| formula | space group | method | result |
|---|---|---|---|
| TaHf3CN3 | Pmm2, orthorhombic | r2SCAN-L | unit cell volume (8 atoms) 92.32 Å³; volume per atom 11.54 Å³ |
| Al8Cu4Gd | I4/mmm, tetragonal | PBE+U | unit cell volume (Z = 2) 402.5 Å³ |
| Li2Rb2SeTe | P4mm, tetragonal | PET-OMat-S (machine-learned potential) | cell volume 180.6 Å³; number of atoms in the cell 6; volume per atom 30.10 Å³ |
| CaAgBiO4 | I-4 | MACE-MPA-0 (machine-learned potential) | unit cell volume 303.2 Å³; number of formula units Z 2; volume per atom 21.66 Å³ |
| CoRh | P-6m2, hexagonal | DFT (PBE) | unit cell volume 25.65 Å³; number of formula units Z 1; volume per atom 12.82 Å³ |
| YCa2O3 | P-3m1, trigonal | hybrid DFT (HSE06) | unit cell volume 82.14 Å³; number of atoms in the cell 6 |
| Pt4NiCa2Ge3 | P-4m2, tetragonal | DFT (r2SCAN) | unit-cell volume 180.0 Å³; number of atoms in the cell 10 |
| InCsTe2 | I4/mcm, tetragonal | DFT (r2SCAN) | unit cell volume 649.3 Å³; number of atoms in the cell 16 |
| orthorhombic copper monotelluride | - | rVV10 | unit cell volume (4 atoms) 94.96 Å³ |
| C10H8As3O6V | C2, monoclinic | r2SCAN+rVV10 | volume of the conventional unit cell (Z = 2) 712.8 Å³ |
| InTiCo2 | P4/mmm, tetragonal | DFT (r2SCAN) | volume of the unit cell 57.00 Å³; number of formula units Z 1 |
| Zn4PmLi2 | I4/mmm, tetragonal | DFT (r2SCAN) | cell volume V 239.7 Å³; number of formula units Z 2 |
| Zn6Ta7 | R-3m, rhombohedral | PET-OMAD-S (machine-learned potential) | unit cell volume (hexagonal axes) 604.7 Å³; number of formula units Z 3 |
| AgHgBr3 | Cc | r2SCAN+rVV10 | unit cell volume (20 atoms) 596.2 Å³; volume per atom 29.81 Å³ |
| Zn3MgO4 | Cm, monoclinic | DFT (r2SCAN) | volume of the unit cell 188.9 Å³; number of formula units Z 2; volume per atom 11.81 Å³ |
| MoHf15O32 | P1, triclinic | DFT (r2SCAN) | unit cell volume 551.0 Å³; number of atoms in the cell 48 |